compound & symmetry & functional & unit cell volume [Å³] & number of formula units Z \\
\hline
monoclinic Sn2Ag3Ni3 & Pm & GGA-PBEsol & 122.3 & 1 \\
zinc-blende manganese(II) sulfide & - & AM05 & 155.2 & 4 \\